Calculated properties

When ScAlN2 (P4/nmm) is calculated with DFT-LDA, the conventional cell volume is 76.88 Å³ and the number of formula units Z is 2.
When Cu1 La3 (Cmcm, orthorhombic) is calculated with r²SCAN, the conventional cell volume (Z = 4) is 489.0 Å³.
We ran r²SCAN on La2Ir2Cu (Immm) and found that its conventional cell volume (10 atoms) is 213.9 Å³ and its volume per atom is 21.39 Å³.
When I6 La1 Rb1 Sr1 (P312, trigonal) is calculated with r2SCAN+rVV10, the conventional cell volume is 448.2 Å³ and the number of formula units Z is 1.
We ran r²SCAN on Ag4 S2 Se1 Sn2 Te3 (P1, triclinic) and found that its conventional cell volume is 351.1 Å³ and its number of formula units Z is 1.
We ran OFR2 on Al1 Ir2 Ti1 (I4/mmm, tetragonal) and found that its conventional cell volume is 112.9 Å³, its number of atoms in the cell is 8 and its volume per atom is 14.11 Å³.
When LiNbB4 (P6/mmm) is calculated with r²SCAN, the conventional cell volume (6 atoms) is 55.80 Å³.
We ran r²SCAN on Fe1 Ir1 La1 Si2 (I-4m2, tetragonal) and found that its conventional cell volume (Z = 2) is 170.4 Å³.
When C2 Ta1 W1 (Fd-3m, cubic) is calculated with PET-OMAD-S (machine-learned potential), the conventional cell volume (Z = 16) is 678.1 Å³ and the volume per atom is 10.59 Å³.
When Pd2Ag7 (P-31m) is calculated with PET-OMat-S (machine-learned potential), the conventional cell volume is 154.2 Å³ and the number of atoms in the cell is 9.
We ran r2SCAN+D4 on P4 Se4 (C2/c, monoclinic) and found that its conventional cell volume (Z = 4) is 826.6 Å³.
When Ca3ZrTi2Si3O15 (C2/c) is calculated with PBE0, the conventional cell volume is 1147 Å³, the number of formula units Z is 4 and the volume per atom is 11.95 Å³.
We ran GGA-PBEsol on Ta2 Ti1 (P-3m1, trigonal) and found that its conventional cell volume is 51.89 Å³ and its number of formula units Z is 1.
We ran r2SCAN+D3 on Cl3 Rb1 Sc1 (P6$_{3}$/mmc, hexagonal) and found that its conventional cell volume is 263.7 Å³, its number of atoms in the cell is 10 and its volume per atom is 26.37 Å³.
When Ge1 Mo1 S4 Ti1 (P1, triclinic) is calculated with r2SCAN+rVV10, the conventional cell volume (Z = 9) is 1203 Å³.
When Bi1 Br1 Se1 (P2$_{1}$/m, monoclinic) is calculated with DFT-LDA, the conventional cell volume (6 atoms) is 177.8 Å³.
We ran GGA-PBE on KO$_{3}$Cl phase II and found that its conventional cell volume (hexagonal axes, 15 atoms) is 270.3 Å³.
When Ag2 S4 Sn1 Zn1 (I-42m, tetragonal) is calculated with r²SCAN, the conventional cell volume is 366.6 Å³ and the number of formula units Z is 2.
We ran PET-OMat-S (machine-learned potential) on Au1 Cu1 Zr2 (Pmm2, orthorhombic) and found that its conventional cell volume (Z = 1) is 74.64 Å³.
We ran r²SCAN on hardystonite (Ca$_{2}$ZnSi$_{2}$O$_{7}$) and found that its conventional cell volume is 304.6 Å³, its number of atoms in the cell is 24 and its volume per atom is 12.69 Å³.
We ran PET-OMAD-S+D3(BJ) (machine-learned potential) on Be2 Cl1 N2 Y1 (P-6m2, hexagonal) and found that its conventional cell volume (Z = 1) is 67.44 Å³.
We ran r²SCAN on Al1 Nb1 Pd2 (P6$_{3}$/mmc, hexagonal) and found that its conventional cell volume (Z = 2) is 128.9 Å³.
When Ag1 Sn3 Sr2 (Cm, monoclinic) is calculated with r²SCAN, the conventional cell volume is 348.2 Å³ and the number of atoms in the cell is 12.
When Bi1 Cu1 Ni8 Sn2 (P3m1, trigonal) is calculated with r²SCAN, the conventional cell volume (12 atoms) is 156.9 Å³.